DFT results

We ran r²SCAN on EuPdSn (space group Pnma) (remark: metallic, and in good metals electrons carry most of the heat) and found that its ratio of bulk modulus to shear modulus is 2.83, its P-wave velocity VP is 3.50 km/s, its vt is 1.71 km/s, its Debye sound velocity vD is 1.92 km/s, its TD is 199 K and its κph,min is 0.47 W/mK.
When RuNi3Co2 (space group P3m1) is calculated with GGA-PBEsol, the crystallographic density Dx is 9.927 g cm⁻³, the average nearest-neighbor distance is 2.457 Å, the unit cell dimension a is 2.514 Å, the lattice constant c is 12.07 Å and the average Co-site bond length (12 nearest neighbors) is 2.489 Å.